Q: What does r²SCAN+rVV10 give for trigonal Nb$_{3}$Te$_{2}$Se$_{4}$ [P3m1, #156]?
A: The density of states at the Fermi energy is 0.45 per eV per atom.

Task: estimate the r2SCAN result for YSc3Ga4 [P4/mmm].
Answer: reflectivity (450 nm) 59 %, reflectivity (550 nm) 58 %, reflectivity (633 nm) 58 % and reflectivity (650 nm) 59 %

Q: What does HSE06, on the structure from r²SCAN+U give for orthorhombic NaFePO$_{4}$ (sodium iron phosphate) [Pnma, #62]?
A: The ε$_{∞}$ is 2.86.

Task: estimate the r2SCAN result for Zr3AuN [Cmcm].
Answer: NN Zr–N separation 2.26 Å and NN Zr–Au separation 2.86 Å

Q: What does r2SCAN give for Zr3Pt12Ga [P4/mmm]?
A: The orbital-resolved DOS at E$_{F}$ for Zr 4d (eV⁻¹ per Zr atom) is 0.067, the orbital-resolved DOS at E$_{F}$ for Pt 5d (eV⁻¹ per Pt atom) is 0.34, the orbital-resolved DOS at E$_{F}$ for Ga 4s (eV⁻¹ per Ga atom) is 0.014 and the orbital-resolved DOS at E$_{F}$ for Ga 4p (eV⁻¹ per Ga atom) is 0.057.

Task: estimate the r²SCAN+rVV10 with HSE06 band edges result for As-site Cr (Cr$_{\mathrm{As}}$) in monoclinic As$_{2}$Se$_{3}$ (arsenic selenide) [C2/m, #12] (Wyckoff position 4i (0.3, 0, 0.86)).
Answer: unpaired electron count at charge 0 3

Q: What does r²SCAN+rVV10 shifted to the HSE06 gap give for orthorhombic CsAuPuS$_{3}$ [Cmcm, #63]?
A: The refractive index n$_{a}$ at 589 nm is 2.61, the refractive index at 589 nm for light polarized along b is 2.45 and the refractive index n$_{c}$ at 589 nm is 2.56.

Task: estimate the r²SCAN+rVV10 result for monoclinic BaPtAs$_{2}$ [P2/m, #10].
Answer: unscreened intraband plasma energy 2.27 eV, unscreened plasma energy (minimum over polarisation directions) 1.57 eV, position of the lowest plasmon resonance 11.23 eV, total solar absorptance of an opaque surface 59 %, luminous transmittance of a 10 nm thick film 34 % and spectral width of the hyperbolic regime 0.00 eV

Q: What does r2SCAN give for hexagonal Ti$_{3}$Nb$_{3}$GeSi$_{2}$ [P-62m, #189]?
A: The average Bader volume per Ti atom is 10.7 Å³, the average Bader volume per Nb atom is 17.1 Å³, the average Bader volume per Ge atom is 20.7 Å³ and the average Bader volume per Si atom is 20.1 Å³.

Q: What does r2SCAN give for tetragonal Mg$_{8}$Ru [I4/mmm, #139]?
A: The Ru 4d electron count per atom (filled states) is 8.2 and the normalized first moment of the occupied Ru 4d projected density of states about E$_{F}$ is -1.54 eV.

Task: estimate the r2SCAN result for orthorhombic ordered Zr$_{1.5}$Ti$_{0.5}$In [Cmmm, #65].
Answer: principal component of the electric field gradient at the titanium site 2.23 ×10²¹ V/m², Ti quadrupolar asymmetry parameter η$_{Q}$ 0.37, unsigned quadrupole coupling constant (QCC) of Ti 13.3 MHz and highest nuclear quadrupole resonance frequency of titanium 2.81 MHz

Task: estimate the r²SCAN+rVV10 with HSE06 band edges result for Si on Se's site in SiSe2 [P21/c] (site 4e at 0.16 0.03 0.2).
Answer: unpaired electron count at charge +1 1, unpaired electron count at charge 0 0.00, unpaired electron count at charge -1 1 and unpaired electron count at charge -2 0.00